r2SCAN gives RuPt4Ni3Si4 [#6] a unit cell volume (12 atoms) of 154.7 Å³ and a volume per atom of 12.89 Å³.
r2SCAN predicts that Cs3NdNb2O8 [#164] has a unit cell volume (14 atoms) of 298.5 Å³ and a volume per atom of 21.32 Å³.
PBE predicts that HfSnO4 [#115] has a unit cell volume of 71.01 Å³, a number of atoms in the cell of 6 and a volume per atom of 11.84 Å³.
HSE06 predicts that BaCo2NbN3 [#11] has a unit cell volume of 197.4 Å³ and a number of formula units Z of 2.
MS0 predicts that rhombohedral LaGaO3 [#167] has a unit cell volume (hexagonal axes) of 356.1 Å³ and a number of formula units Z of 6.
PBE gives ZrW3Si4 [#25] a unit cell volume of 126.8 Å³ and a number of atoms in the cell of 8.
r2SCAN predicts that WMo [P21/m] has a unit cell volume (4 atoms) of 63.12 Å³.
r2SCAN+D4 gives LaGeSe3 [#14] a unit cell volume of 503.8 Å³ and a number of formula units Z of 4.
PBEsol gives MgTiPt2 [#225] a unit cell volume (Z = 4) of 246.6 Å³.
SevenNet-0+D3(BJ) (machine-learned potential) gives Ca2NCl [#164] a unit cell volume of 75.08 Å³ and a number of atoms in the cell of 4.
HSE06 predicts that CdGa2SiN4 [#121] has a unit cell volume of 184.8 Å³ and a number of formula units Z of 2.
r2SCAN+rVV10 gives TiTaGe [I4/mmm] a unit cell volume of 202.3 Å³ and a number of formula units Z of 4.
SevenNet-l3i5 (machine-learned potential) gives Ru2Ir3Ag3 [#25] a unit cell volume of 123.5 Å³ and a number of formula units Z of 1.
PBE gives Fe2CoPt2Mn2Ni [C2/m] a unit cell volume of 211.5 Å³ and a number of atoms in the cell of 16.
HSE06 gives MnInAl2 [#139] a unit cell volume (8 atoms) of 146.5 Å³.
HSE06 predicts that Nb3W2 [#139] has a unit cell volume (10 atoms) of 168.7 Å³.
PBEsol gives SrZn2P2 [C2/m] a unit cell volume of 198.8 Å³, a number of atoms in the cell of 10 and a volume per atom of 19.88 Å³.
PET-MAD-S 1.6+D3(BJ) (machine-learned potential) gives Cu2TeI6 [#148] a unit cell volume (hexagonal axes) of 936.4 Å³ and a number of formula units Z of 3.
PBE predicts that Be2CGe [P63/mmc] has a unit cell volume (Z = 2) of 89.46 Å³.
r2SCAN gives Zr6CO2 [#162] a unit cell volume (Z = 1) of 146.3 Å³ and a volume per atom of 16.26 Å³.
r2SCAN+rVV10 predicts that Li2TeBr6 [P-31m] has a unit cell volume (Z = 1) of 246.1 Å³.
SCAN predicts that Lu3O4At [#123] has a unit cell volume of 137.1 Å³ and a number of atoms in the cell of 8.
PET-MAD-S 1.6 (machine-learned potential) gives ReSTe [#216] a unit cell volume of 1023 Å³ and a number of formula units Z of 16.
r2SCAN gives PaAl4 [#123] a unit cell volume (15 atoms) of 292.7 Å³.
r2SCAN+U predicts that Cu2AuF6 [#15] has a unit cell volume of 532.8 Å³, a number of formula units Z of 4 and a volume per atom of 14.80 Å³.
Stillinger-Weber (force field) predicts that Cd2Hg2SeSTe2 [#25] has a unit cell volume (8 atoms) of 239.4 Å³.
r2SCAN predicts that Hg2SeTe [#31] has a unit cell volume (8 atoms) of 259.3 Å³.
PBE predicts that Mg2MnB6 [#12] has a unit cell volume of 161.3 Å³ and a number of formula units Z of 2.
PBEsol predicts that MgCd2O3 [#164] has a unit cell volume (Z = 1) of 70.89 Å³.
r2SCAN+U gives Rb3Mn3O2F8 [#38] a unit cell volume of 467.5 Å³ and a number of atoms in the cell of 32.
PBE+U predicts that Mn2Zn2Ga2O7 [#194] has a unit cell volume of 318.5 Å³, a number of formula units Z of 2 and a volume per atom of 12.25 Å³.
HSE06 gives MgLa2FeS6 [#148] (remark: doubtful) a unit cell volume (hexagonal axes) of 606.5 Å³ and a number of atoms in the cell of 30.